First-principles data

Task: estimate the SevenNet-0 (machine-learned potential) result for SrCa₃MgIn₃ in R3m (R3m order with 25% unlike pairs).
Answer: energy relative to the R3m ordering with 50% unlike pairs 2.869 meV per atom